Simulation summary

Formula  Symmetry  Theory  Remark  Bulk-to-shear modulus ratio  Longitudinal elastic wave velocity (v$_l$) [km/s]  Transverse sound velocity [km/s]  Average sound velocity [km/s]  T$_{Debye}$ [K]  Minimal lattice thermal conductivity (k$_{min}$) [W m⁻¹ K⁻¹]
Na10CaSn12  I-43m  r²SCAN  -  1.90  3.17  1.76  1.96  187  0.38
monoclinic MnFeCl$_4$  C2/m, No. 12  r2SCAN+U+rVV10  -  3.36  3.34  1.54  1.73  184  0.45
orthorhombic Rh$_5$Sn$_3$  Cmmm, No. 65  r²SCAN  metallic, and in good metals electrons carry most of the heat  2.37  5.15  2.68  3.00  354  0.92
hexagonal Sc$_2$Co$_3$Rh  P6$_3$/mmc, No. 194  r²SCAN  metallic, and in good metals electrons carry most of the heat  2.80  5.52  2.71  3.05  373  1.0
trigonal In$_2$Ga$_4$O$_9$  P$\bar{3}$c1, No. 165  r²SCAN  -  2.50  6.89  3.52  3.94  534  1.6
triclinic C$_{26}$H$_{24}$N$_2$NiO$_2$S$_4$  P$\bar{1}$, No. 2  r2SCAN+rVV10  -  2.40  3.45  1.78  2.00  275  0.83
orthorhombic Sc$_3$Mg$_4$Au$_4$  Immm, No. 71  r²SCAN  metallic, and in good metals electrons carry most of the heat  2.67  4.02  2.01  2.25  246  0.60
rhombohedral GaGeSe  R$\bar{3}$m, No. 166  r2SCAN+rVV10  -  1.60  3.73  2.18  2.41  249  0.54
SrCo3O6  C2/m  r2SCAN+U  -  1.91  6.46  3.59  3.99  521  1.5
orthorhombic La$_2$PdSn$_4$  Amm2, No. 38  r²SCAN  metallic, and in good metals electrons carry most of the heat  1.94  3.84  2.12  2.36  233  0.49
VWB3  Cmcm  r²SCAN  metallic, and in good metals electrons carry most of the heat  1.41  7.91  4.78  5.28  760  2.3
triclinic MgCdS$_2$  P1, No. 1  r²SCAN  -  3.05  4.81  2.30  2.58  269  0.64
orthorhombic Cd$_4$Te$_3$Se  Pmm2, No. 25  r2SCAN+rVV10  -  3.26  3.32  1.55  1.74  162  0.35
rhombohedral La$_2$RhZn$_{16}$  R3m, No. 160  r²SCAN  metallic, and in good metals electrons carry most of the heat  2.00  4.42  2.42  2.70  317  0.80
monoclinic Bi$_2$NiZrO$_6$  P2$_1$/c, No. 14  r2SCAN+U  -  2.42  5.32  2.75  3.08  390  1.1
Ca2Pt3Ge2  C2/m  r²SCAN  metallic, and in good metals electrons carry most of the heat  2.38  3.78  1.96  2.19  244  0.60
triclinic Nd$_2$Mo$_4$O$_{15}$  P$\bar{1}$, No. 2  r²SCAN  -  2.74  3.97  1.97  2.21  264  0.71
tetragonal FeRhSi  P4/nmm, No. 129  r²SCAN  metallic, and in good metals electrons carry most of the heat  2.88  6.17  3.01  3.38  431  1.2
La2AgAu4Al3  P-4m2  r²SCAN  metallic, and in good metals electrons carry most of the heat  4.83  3.58  1.44  1.63  175  0.47
Y2MnCo  R3m  r2SCAN+rVV10  metallic, and in good metals electrons carry most of the heat  2.61  3.97  2.00  2.24  234  0.54
Sc3NiCu2Al3  P-62m  r²SCAN  metallic, and in good metals electrons carry most of the heat  2.31  6.12  3.21  3.59  422  1.1
CaLaSb  I4/mmm  r2SCAN+rVV10  metallic, and in good metals electrons carry most of the heat  1.55  4.26  2.51  2.78  261  0.51
tetragonal Y$_2$RuPt$_3$Ge$_4$  P$\bar{4}$m2, No. 115  r²SCAN  metallic, and in good metals electrons carry most of the heat  3.03  4.57  2.19  2.46  279  0.72
orthorhombic FeNi$_6$Pt$_5$  Immm, No. 71  r²SCAN  metallic, and in good metals electrons carry most of the heat  2.62  4.79  2.41  2.70  343  0.97